Crystal	Space group	System	Method	Result
tetragonal intermetallic CaMg2Sn2	I4/mmm	119Sn Mössbauer resonance	r2SCAN	tin isomer shift referenced to SnO2 or CaSnO3 1.90 mm/s; quadrupole splitting ΔE_Q of Sn -1.16 mm/s; V_zz(Sn) 14.0 ×10²¹ V/m²; EFG asymmetry parameter η at the Sn site 0.00
rhombohedral intermetallic Pd12Au6Sn	R-3	119Sn Mössbauer resonance	r2SCAN	tin isomer shift referenced to SnO2 or CaSnO3 1.41 mm/s; quadrupole splitting ΔE_Q of Sn 0.03 mm/s; V_zz(Sn) -0.42 ×10²¹ V/m²; EFG asymmetry parameter η at the Sn site 0.00
trigonal O8S2SnSr	P-3	119Sn Mössbauer resonance	r2SCAN	tin isomer shift referenced to SnO2 or CaSnO3 4.64 mm/s; quadrupole splitting ΔE_Q of Sn 0.32 mm/s; V_zz(Sn) -3.89 ×10²¹ V/m²; EFG asymmetry parameter η at the Sn site 0.00
cubic intermetallic Pt7Sn	Fm-3m	119Sn Mössbauer resonance	r2SCAN	tin isomer shift referenced to SnO2 or CaSnO3 1.52 mm/s; quadrupole splitting ΔE_Q of Sn 0.00 mm/s
ZrCoRhSn	F-43m	119Sn Mössbauer spectrum	r2SCAN	tin isomer shift referenced to SnO2 or CaSnO3 1.24 mm/s; quadrupole splitting ΔE_Q of Sn 0.00 mm/s
monoclinic tin niobium oxide SnNb2O6	C2/c	119Sn Mössbauer resonance	r2SCAN	tin isomer shift referenced to SnO2 or CaSnO3 3.41 mm/s; quadrupole splitting ΔE_Q of Sn 1.66 mm/s; V_zz(Sn) -19.8 ×10²¹ V/m²; EFG asymmetry parameter η at the Sn site 0.23
orthorhombic tin selenide SnSe2	Ibam	119Sn Mössbauer resonance	r2SCAN+rVV10	tin isomer shift referenced to SnO2 or CaSnO3 1.58 mm/s; quadrupole splitting ΔE_Q of Sn -0.36 mm/s; V_zz(Sn) 3.94 ×10²¹ V/m²; EFG asymmetry parameter η at the Sn site 0.86
orthorhombic indium tin sulfide InSn2S4	Cmmm	119Sn Mössbauer resonance	r2SCAN	tin isomer shift referenced to SnO2 or CaSnO3 3.17 mm/s; quadrupole splitting ΔE_Q of Sn 0.40 mm/s; V_zz(Sn) -4.87 ×10²¹ V/m²; EFG asymmetry parameter η at the Sn site 0.07
hexagonal intermetallic BaSrPt4Sn2	P-6m2	119Sn Mössbauer resonance	r2SCAN	tin isomer shift referenced to SnO2 or CaSnO3 1.45 mm/s; quadrupole splitting ΔE_Q of Sn -1.23 mm/s; V_zz(Sn) 14.9 ×10²¹ V/m²; EFG asymmetry parameter η at the Sn site 0.00
rhombohedral intermetallic Ti3Nb3Sn2	R32	119Sn Mössbauer resonance	r2SCAN	tin isomer shift referenced to SnO2 or CaSnO3 1.45 mm/s; quadrupole splitting ΔE_Q of Sn -0.01 mm/s; V_zz(Sn) 0.158 ×10²¹ V/m²; EFG asymmetry parameter η at the Sn site 0.00
monoclinic yttrium tin bismuth telluride Y6Sn2BiTe3	C2/m	119Sn Mössbauer resonance	r2SCAN+rVV10	tin isomer shift referenced to SnO2 or CaSnO3 1.85 mm/s; quadrupole splitting ΔE_Q of Sn -0.10 mm/s; V_zz(Sn) 1.26 ×10²¹ V/m²; EFG asymmetry parameter η at the Sn site 0.02
L21 FeRh2Sn	-	119Sn Mössbauer resonance	r2SCAN	tin isomer shift referenced to SnO2 or CaSnO3 1.24 mm/s; quadrupole splitting ΔE_Q of Sn 0.04 mm/s; V_zz(Sn) -0.53 ×10²¹ V/m²; EFG asymmetry parameter η at the Sn site 0.00
ZrAgSn	Pnma	119Sn Mössbauer spectrum	r2SCAN	tin isomer shift referenced to SnO2 or CaSnO3 1.60 mm/s; quadrupole splitting ΔE_Q of Sn -0.64 mm/s; V_zz(Sn) 7.67 ×10²¹ V/m²; EFG asymmetry parameter η at the Sn site 0.21